First-principles data

With GGA-PBEsol, we obtain for tetragonal CuCoTi6 (space group #139) a unit cell volume of 236.9 Å³ and a number of formula units Z of 2.
With GGA-PBEsol, we obtain for FeCoNi2B2 (space group P-42m) a unit cell volume of 204.2 Å³ and a number of formula units Z of 4.
Calculations on orthorhombic Cu2AuI2Br2 (space group #35) with GGA-PBEsol yield a unit-cell volume of 400.2 Å³ and a number of formula units Z of 2.
With BEEF-vdW, we obtain for Ti3Co2Cu (space group P4/mmm) a unit-cell volume (6 atoms) of 81.95 Å³.
Calculations on orthorhombic BiAu2In (space group #59) with HSE yield a cell volume (Z = 2) of 192.5 Å³ and a volume per atom of 24.06 Å³.
Calculations on orthorhombic Zr5GeBi2 (space group #55) with r²SCAN yield a cell volume (16 atoms) of 368.0 Å³ and a volume per atom of 23.00 Å³.
With r²SCAN, we obtain for orthorhombic Sr2NF (space group #62) a unit cell volume of 299.5 Å³ and a number of formula units Z of 4.
Calculations on monoclinic Li2GeSe2S (space group #9) with GGA-PBE yield a unit-cell volume of 552.5 Å³, a number of atoms in the cell of 24 and a volume per atom of 23.02 Å³.
Calculations on triclinic Bi6Sn4AuAg (space group #1) with PET-MAD-S 1.6 (machine-learned potential) yield a conventional cell volume of 452.4 Å³, a number of atoms in the cell of 12 and a volume per atom of 37.70 Å³.
With r²SCAN, we obtain for tetragonal ZrScMg (space group #129) a unit cell volume (Z = 2) of 140.4 Å³ and a volume per atom of 23.40 Å³.
With PET-OMat-S (machine-learned potential), we obtain for TaTi3C2Ge2 (space group Pmm2) a cell volume V of 115.4 Å³, a number of formula units Z of 1 and a volume per atom of 14.43 Å³.
With EAM (force field), we obtain for Co3Pd (space group Pmm2) a conventional cell volume of 48.76 Å³, a number of formula units Z of 1 and a volume per atom of 12.19 Å³.
Calculations on monoclinic CrLi3Cs2Te4 (space group #11) with r²SCAN yield a cell volume V of 659.6 Å³ and a number of formula units Z of 2.
Calculations on VWN (space group Imma) with r²SCAN yield a unit-cell volume of 134.8 Å³, a number of formula units Z of 4 and a volume per atom of 11.24 Å³.
Calculations on KZnP (space group P-6m2) with HSE yield a cell volume V (3 atoms) of 74.41 Å³.
With AM05, we obtain for Li3LaPAs (space group P3m1) a volume of the unit cell of 109.9 Å³ and a number of formula units Z of 1.
With SevenNet-l3i5 (machine-learned potential), we obtain for orthorhombic ZnPtSr (space group #46) a unit cell volume (12 atoms) of 271.6 Å³.
Calculations on NaO3 (space group Imm2) with GGA-PBEsol yield a unit-cell volume of 107.8 Å³ and a number of atoms in the cell of 8.
Calculations on monoclinic Al3B3N5As (space group #8) with MACE-MPA-0 (machine-learned potential) yield a unit cell volume (Z = 2) of 266.2 Å³.
With r2SCAN+rVV10, we obtain for trigonal TiMgTe (space group #143) a unit cell volume of 1748 Å³ and a number of formula units Z of 21.
With r²SCAN, we obtain for orthorhombic FeMo3 (space group #65) a volume of the unit cell of 118.1 Å³ and a number of formula units Z of 2.
Calculations on AgIrS2 (space group R-3m) with GGA-PBEsol yield a volume of the conventional unit cell (hexagonal axes) of 229.8 Å³ and a number of formula units Z of 3.
Calculations on Au8Zn (space group Immm) with r²SCAN yield a unit cell volume (Z = 2) of 308.9 Å³.
Calculations on monoclinic Hf2Ge3Sb (space group #11) with r²SCAN yield a cell volume V of 237.6 Å³ and a number of atoms in the cell of 12.
Calculations on tetragonal AcBaTe2 (space group #123) with r2SCAN+rVV10 yield a unit cell volume (Z = 1) of 157.5 Å³.
With r²SCAN, we obtain for CaLiYIn (space group F-43m) a unit-cell volume (Z = 4) of 433.0 Å³.
Calculations on tetragonal TaHf3N4 (space group #123) with optB88-vdW yield a conventional cell volume (8 atoms) of 91.46 Å³.
With r2SCAN+rVV10, we obtain for Cd2AuInTe4 (space group I-42m) a unit-cell volume of 539.4 Å³ and a number of atoms in the cell of 16.
Calculations on orthorhombic ZnZr3N (space group #63) with r2SCAN+rVV10 yield a cell volume V (20 atoms) of 339.4 Å³.
Calculations on rhombohedral Fe4MnMgO8 (space group #160) with r2SCAN+U yield a unit cell volume (hexagonal axes, 42 atoms) of 458.6 Å³.
With r²SCAN, we obtain for hexagonal NbScB4 (space group #191) a cell volume V of 57.06 Å³ and a number of formula units Z of 1.
Calculations on epsilon-TaN (space group #189) with GGA-PBEsol yield a unit-cell volume (Z = 3) of 67.26 Å³ and a volume per atom of 11.21 Å³.